Computed values

Ga2LaGe2 (space group I4/mmm, No. 139) by HISS -> unit cell volume 210.6 Å³, number of atoms in the cell 10
CrNb2ZrC4 (space group R3m, No. 160) by r²SCAN -> unit-cell volume (hexagonal axes) 267.5 Å³, number of atoms in the cell 24
Os3Ti2Sb2 (space group R3m, No. 160) by r²SCAN -> unit-cell volume (hexagonal axes) 358.5 Å³, number of formula units Z 3
CrAg2Br6 (space group R-3, No. 148) by r²SCAN+rVV10 -> volume of the conventional unit cell (hexagonal axes, 27 atoms) 709.3 Å³
La5As4S (space group I4/mmm, No. 139) by PET-OMat-S (machine-learned potential) -> cell volume 577.5 Å³, number of formula units Z 2
Cu2HfK2S4 (space group C2/m, No. 12) by r²SCAN -> volume of the unit cell (18 atoms) 369.1 Å³
CsLiSe (space group P4/nmm) by LDA -> conventional cell volume (6 atoms) 159.4 Å³
Ga9Co2Y3 (space group Immm, No. 71) by r²SCAN -> unit cell volume 479.9 Å³, number of atoms in the cell 28
Al4CuAg (space group C2/m, No. 12) by PET-OMat-S (machine-learned potential) -> cell volume 190.5 Å³, number of formula units Z 2
rock-salt KCl (space group Fm-3m) by GGA-PBEsol -> unit cell volume (Z = 4) 241.0 Å³
cubic copper nitride by r²SCAN -> unit cell volume 54.35 Å³, number of atoms in the cell 4, volume per atom 13.59 Å³
SrGeSe2 (space group Cc) by r²SCAN+rVV10 -> unit cell volume 458.9 Å³, number of atoms in the cell 16
Ca3WO6 (space group P21/c) by r²SCAN+D3(BJ)-ATM -> volume of the unit cell 254.7 Å³, number of formula units Z 2
bismuth disulfide (space group C2/m, No. 12) by LDA -> volume of the conventional unit cell 548.9 Å³, number of formula units Z 8
19H-silicon carbide by non-SCC DFTB (tight binding) -> conventional cell volume 400.7 Å³, number of atoms in the cell 38
LiSr4B3N6 (space group Im-3m) by r²SCAN -> cell volume 412.7 Å³, number of atoms in the cell 28, volume per atom 14.74 Å³